Simulation summary

With r²SCAN, we obtain for monticellite (CaMgSiO4) in Pnma (remark: without LO-TO splitting) a highest phonon wavenumber at q = 0 (without LO–TO splitting) of 966 1/cm.

Calculations on V4SiSe8 in F-43m with optB86b-vdW yield a net magnetic moment μ of 0.51 μB per atom.

Calculations on In2 N4 Sc1 Y1 in C2/m (-2.4% isotropic strain within the (001) plane) with LDA yield a calculated band gap Eg of 1.86 eV.

Calculations on Fe1 Ga2 Sc1 in Pnma with r²SCAN yield a n(Ga 4p) per atom summed over filled states of 2.5 and a gallium 4p band centre (filled states only, Fermi level at zero) of -3.19 eV.

Calculations on C12H12AgNO3S in P21 with r2SCAN+rVV10 yield a distance to the convex hull of 219 meV/atom, an atomization energy per atom of 4.87 eV atom⁻¹ and a ρ_calc of 2.04 g cm⁻³.

With r2SCAN+rVV10, we obtain for Ir1 S6 Ti2 in C2/m a L* value of 66, a CIE 1976 a* coordinate of 1, a b* coordinate in CIELAB colour space of 0.00 and a chroma C* of 1.

Calculations on K2 Rb1 Sc3 Te6 in Cm with PET-OMat-S (machine-learned potential) yield a Hill shear modulus of 16.79 GPa, a Young's modulus (Voigt–Reuss–Hill average) of 42.28 GPa, a maximum zone-centre phonon frequency ω_max of the modelled cell of 230.1 1/cm, a RbScTe2–KScTe2 mixing energy (R3m endmembers as reference) of 2.012 meV/atom, a VRH Poisson's ratio of 0.259 and a longitudinal sound velocity vl (polycrystalline) of 3.442 km/s.

Calculations on As2 Bi1 S4 in P1 with r2SCAN+rVV10 yield a high-frequency edge of the phonon DOS of 397 1/cm, a highest LO phonon frequency at Γ of 397 1/cm, a mean phonon frequency of 179 1/cm, a Debye temperature ΘD based on the mean phonon frequency ⟨ω⟩ of 343 K, a max. phononic bandgap width of 13 1/cm and a zero-point vibrational energy of 33.2 meV/atom.

With r²SCAN, we obtain for Cu1 Ni3 Sn4 Y2 in P-4m2 an average volume per atom of 19.3 Å³ per atom.

With r2SCAN+rVV10, we obtain for cubic NdN(100) covered by orthorhombic Zr3AlN(021) a shortest interatomic distance across the interface of 1.95 angstrom and an interfacial dipole of 1.44 eV.

With r²SCAN, we obtain for Sr2RuNbO6 in I4/m an average volume per atom of 12.6 Å³ per atom.

With HSE, we obtain for ordered Ba0.8Ca0.2Te in I4/mmm (+1.6% isotropic strain within the (110) plane) a wavenumber of the lowest-lying optical phonon at the Brillouin zone centre (negative if imaginary) of 21.91 1/cm.

With r2SCAN+rVV10, we obtain for C8H24FeN2Se10Sn4 in I-4 a formation enthalpy of -0.24 eV atom⁻¹.

Calculations on amorphous Si57Al16Mg16Sr11 oxide with r2SCAN+rVV10 (remark: a learned potential made the glass) yield an average Z*(Al) of 2.68 e, an average Z*(Mg) of 2.01 e, an average Z*(O) of -1.69 e, an average Z*(Si) of 3.11 e and an average Z*(Sr) of 2.42 e.

With GGA-PBEsol, we obtain for InBi in P4/nmm (+0.8% biaxial strain in the (001) plane) a wavenumber of the lowest-lying optical phonon at the Brillouin zone centre (negative if imaginary) of 38.92 1/cm.

With r2SCAN shifted to the HSE06 gap, we obtain for β-lithium sodium sulfate in P31c a refractive index at 589 nm (E ⊥ c) of 1.53 and a refractive index n in the crystallographic c direction at λ = 589 nm of 1.54. Experiment gives it a refractive index of 1.49 (trigonal 3m, in the basal plane) and a refractive index of 1.495 (trigonal 3m, along c).

With r2SCAN+rVV10, we obtain for Ho2 O13 Te5 in P-1 a m*_DOS,h of 3.6 m0, an effective valence band density of states (300 K) of 1.7e+20 cm⁻³ and an energy offset between the first and second valence bands of 0.10 eV.

Calculations on Cu1 K1 Pa1 S3 in Cmcm with r²SCAN yield a net magnetic moment μ of 0.00 μB per atom.

With HSE, we obtain for Zr2PdSb3 in P-4m2 an electronic density of states near the Fermi level (within about 0.2 eV) of 0.392 states/eV per atom.

Calculations on Pd4BiAs2 in P42/mnm with r²SCAN yield a L* value of 81, a CIE 1976 a* coordinate of 1, a b* coordinate in CIELAB colour space of 7 and a chroma C* of 7.

With r²SCAN, we obtain for C1 Ge2 Mn2 Sc2 in I4/mmm an average volume per atom of 15.7 Å³ per atom.

Calculations on Fe2 Ga3 Ti3 in P-62m with r²SCAN yield a wavenumber of the lowest-lying optical phonon at the Brillouin zone centre (negative if imaginary) of 124.1 1/cm.

With r2SCAN+SOC, we obtain for Cu1 Ir1 Mo1 V1 in Pmmm a formation enthalpy of -0.14 eV atom⁻¹.

Calculations on Ca6 Mg5 Zn1 in Cmmm with r²SCAN yield a Ca-3d N(EF) per eV per Ca atom of 0.75 and a Zn-3d N(EF) per eV per Zn atom of 0.004.

Calculations on Al2 Se1 Te2 in Imm2 with r2SCAN+rVV10 yield a Se 4p-band center vs. VBM (occupied states) of -2.02 eV.

With HSE06 + spin-orbit coupling, we obtain for free carriers (electrons) in La1 S6 Y3 in P21/m a Seebeck coefficient (1e+18 cm⁻³ doping, 900 K) of -587 μV K⁻¹, a Seebeck coefficient (1e+19 cm⁻³ doping, 900 K) of -389 μV K⁻¹, a Seebeck coefficient (1e+20 cm⁻³ doping, 900 K) of -197 μV K⁻¹ and a Seebeck coefficient (1e+21 cm⁻³ doping, 900 K) of -52 μV K⁻¹.

Calculations on a free-standing 2D crystal of Co3 Ni1 O8 in R-3m (2 monolayers) with r2SCAN+rVV10 yield a cleaving energy of 0.41 J/m^2.

With Boltzmann equation in r2SCAN, with V's mass set to 180.9, we obtain for La1 N3 V1 in C2/m (temperature: 300, grain: 20, mass of: V, mass: 180.9) a mean LTC at 300 K and 20 nm grain size from BTE calculations with the r2SCAN meta-GGA after changing one element's atomic mass of 1.33 W m⁻¹ K⁻¹.

Calculations on Ga2 Sr1 Te4 in I422 with r2SCAN+rVV10 yield a ρ_calc of 5.37 g cm⁻³, an energy relative to competing phases of 11 meV/atom and an atomization energy per atom of 3.44 eV atom⁻¹.

With r²SCAN, we obtain for VMnFeIn in F-43m (remark: doubtful) an average volume per atom of 15.4 Å³ per atom.

Calculations on Br2 F1 Np1 in R3m with r2SCAN+rVV10 yield an effective valence band density of states (300 K) of 8.4e+20 cm⁻³, a separation of the two highest valence bands in the VBM spin channel of 0.00 eV and a magnitude of the VBM offset between spin channels of 1.91 eV.

With r²SCAN, we obtain for Au5 La2 Si3 in Ibam a DOS at the Fermi level of 0.42 per eV per atom.